DFT results

compound	space group	system	theory	surface ionization energy [eV]
AgZnGaS₃ (silver zinc gallium sulfide)	Cm	(010) surface plane, 9.5 Å film	r2SCAN	6.1